Calculated properties

At the r²SCAN level, Cu1 Dy2 O14 S2 Te2 (P1̄) shows an elastic stiffness constant C11 of 132 GPa, an elastic stiffness constant C12 of 26.4 GPa, an elastic stiffness constant C13 of 42.8 GPa, an elastic stiffness constant C22 of 111 GPa, an elastic stiffness constant C23 of 41.4 GPa and an elastic stiffness constant C33 of 90.5 GPa.
According to r²SCAN, Ag1 Al1 Cd2 O4 (I4̄2m) has an elastic stiffness constant C11 of 146 GPa, an elastic stiffness constant C12 of 118 GPa, an elastic stiffness constant C13 of 104 GPa, an elastic stiffness constant C33 of 109 GPa, an elastic stiffness constant C44 of 29.3 GPa and an elastic stiffness constant C66 of 34.4 GPa.
At the r²SCAN level, SrC₂O₄·H₂O (P1̄) shows an elastic stiffness constant C24 of -0.5 GPa, an elastic stiffness constant C25 of 5.7 GPa, an elastic stiffness constant C26 of 3.5 GPa, an elastic stiffness constant C34 of -1.7 GPa, an elastic stiffness constant C35 of 15.6 GPa and an elastic stiffness constant C36 of 13.6 GPa.
According to r2SCAN+rVV10, C14H14CdN2O5 (P-1) has an elastic stiffness constant C44 of 13.3 GPa, an elastic stiffness constant C55 of 7.3 GPa, an elastic stiffness constant C66 of 8.6 GPa, an elastic stiffness constant C14 of -2.4 GPa, an elastic stiffness constant C15 of 3.0 GPa and an elastic stiffness constant C16 of 7.2 GPa.
At the r²SCAN level, Cr3 Mo5 (Cmmm) shows an elastic stiffness constant C44 of 158 GPa, an elastic stiffness constant C55 of 95.6 GPa and an elastic stiffness constant C66 of 97.3 GPa.
At the r²SCAN level, ordered Mg₀.₂Zn₀.₈Se (P3m1) shows an elastic stiffness constant C11 of 97.9 GPa, an elastic stiffness constant C12 of 46.6 GPa, an elastic stiffness constant C13 of 36.3 GPa, an elastic stiffness constant C33 of 117 GPa, an elastic stiffness constant C44 of 20.8 GPa and an elastic stiffness constant C14 of -0.3 GPa.
According to r²SCAN, B2 Ba1 O6 Sn1 (R3̄) has an elastic stiffness constant C11 of 237 GPa, an elastic stiffness constant C12 of 81.0 GPa, an elastic stiffness constant C13 of 80.0 GPa, an elastic stiffness constant C33 of 103 GPa, an elastic stiffness constant C44 of 32.4 GPa and an elastic stiffness constant C14 of 14.9 GPa.
According to r²SCAN, Au4 La3 Si4 (Immm) has an elastic stiffness constant C11 of 188 GPa, an elastic stiffness constant C12 of 52.9 GPa, an elastic stiffness constant C13 of 84.1 GPa, an elastic stiffness constant C22 of 155 GPa, an elastic stiffness constant C23 of 71.9 GPa and an elastic stiffness constant C33 of 191 GPa.
At the r²SCAN level, Ba2ZrRuO6 (Fm-3m) shows an elastic stiffness constant C11 of 321 GPa, an elastic stiffness constant C12 of 99.8 GPa and an elastic stiffness constant C44 of 80.4 GPa.
At the r²SCAN level, Ag3 Ga3 Zn2 (P1̄) shows an elastic stiffness constant C44 of 20.1 GPa, an elastic stiffness constant C55 of 27.4 GPa, an elastic stiffness constant C66 of 14.9 GPa, an elastic stiffness constant C14 of -0.2 GPa, an elastic stiffness constant C15 of 10.3 GPa and an elastic stiffness constant C16 of 18.1 GPa.
At the r2SCAN+U level, BaIn2CrF8 (P-1) shows an elastic stiffness constant C24 of 12.2 GPa, an elastic stiffness constant C25 of -4.7 GPa, an elastic stiffness constant C26 of -5.0 GPa, an elastic stiffness constant C34 of 6.7 GPa, an elastic stiffness constant C35 of -12.6 GPa and an elastic stiffness constant C36 of -13.0 GPa.
According to r²SCAN, Y4Al2O (I4/mmm) has an elastic stiffness constant C11 of 153 GPa, an elastic stiffness constant C12 of 43.5 GPa, an elastic stiffness constant C13 of 33.4 GPa, an elastic stiffness constant C33 of 118 GPa, an elastic stiffness constant C44 of 27.1 GPa and an elastic stiffness constant C66 of 60.5 GPa.
At the r²SCAN level, Ag2CuAsS4 (I-4) shows an elastic stiffness constant C16 of -1.9 GPa.
At the r²SCAN level, Rb1 S8 V5 (Cm) shows an elastic stiffness constant C11 of 117 GPa, an elastic stiffness constant C12 of 34.8 GPa, an elastic stiffness constant C13 of 35.7 GPa, an elastic stiffness constant C22 of 144 GPa, an elastic stiffness constant C23 of 38.5 GPa and an elastic stiffness constant C33 of 115 GPa.
According to r²SCAN, Ca1 In1 Zn3 (Cmme) has an elastic stiffness constant C11 of 91.0 GPa, an elastic stiffness constant C12 of 49.3 GPa, an elastic stiffness constant C13 of 35.2 GPa, an elastic stiffness constant C22 of 92.7 GPa, an elastic stiffness constant C23 of 48.8 GPa and an elastic stiffness constant C33 of 87.1 GPa.
At the r2SCAN+rVV10 level, Cd1 P1 Sb1 Sn1 (Cc) shows an elastic stiffness constant C44 of 34.7 GPa, an elastic stiffness constant C55 of 34.4 GPa, an elastic stiffness constant C66 of 16.9 GPa, an elastic stiffness constant C15 of -0.6 GPa, an elastic stiffness constant C25 of 1.8 GPa and an elastic stiffness constant C35 of -0.8 GPa.
According to r2SCAN+U, olivine MgMnGeO₄ has an elastic stiffness constant C44 of 57.3 GPa, an elastic stiffness constant C55 of 56.2 GPa and an elastic stiffness constant C66 of 38.2 GPa.
At the r²SCAN level, Bi1 Ga2 In4 (Cmmm) (remark: elastically unstable) shows an elastic stiffness constant C44 of -4.0 GPa, an elastic stiffness constant C55 of 22.4 GPa and an elastic stiffness constant C66 of -3.3 GPa.
According to r²SCAN, La3 Pd4 Si4 (Immm) has an elastic stiffness constant C11 of 135 GPa, an elastic stiffness constant C12 of 76.0 GPa, an elastic stiffness constant C13 of 89.9 GPa, an elastic stiffness constant C22 of 168 GPa, an elastic stiffness constant C23 of 91.1 GPa and an elastic stiffness constant C33 of 180 GPa.
According to r²SCAN, As2 Bi1 Sc6 Se3 (C2/m) has an elastic stiffness constant C44 of 74.1 GPa, an elastic stiffness constant C55 of 45.3 GPa, an elastic stiffness constant C66 of 43.1 GPa, an elastic stiffness constant C15 of 12.1 GPa, an elastic stiffness constant C25 of -6.2 GPa and an elastic stiffness constant C35 of -4.6 GPa.
At the r²SCAN level, La8Ag2Al (C2/m) shows an elastic stiffness constant C44 of 19.5 GPa, an elastic stiffness constant C55 of 12.4 GPa, an elastic stiffness constant C66 of 16.8 GPa, an elastic stiffness constant C15 of -3.2 GPa, an elastic stiffness constant C25 of 3.5 GPa and an elastic stiffness constant C35 of -0.8 GPa.
At the r2SCAN+rVV10 level, Ba1 Sb2 Sc2 (I4/mmm) shows an elastic stiffness constant C11 of 76.0 GPa, an elastic stiffness constant C12 of 29.7 GPa, an elastic stiffness constant C13 of 25.7 GPa, an elastic stiffness constant C33 of 56.9 GPa, an elastic stiffness constant C44 of 21.3 GPa and an elastic stiffness constant C66 of 18.9 GPa.
At the r²SCAN level, Mo3 Ti4 (C2/m) shows an elastic stiffness constant C11 of 237 GPa, an elastic stiffness constant C12 of 149 GPa, an elastic stiffness constant C13 of 126 GPa, an elastic stiffness constant C22 of 222 GPa, an elastic stiffness constant C23 of 114 GPa and an elastic stiffness constant C33 of 266 GPa.
At the r2SCAN+rVV10 level, C₃H₁₁ClNOP (P1̄) shows an elastic stiffness constant C45 of 0.4 GPa, an elastic stiffness constant C46 of 0.6 GPa and an elastic stiffness constant C56 of 1.1 GPa.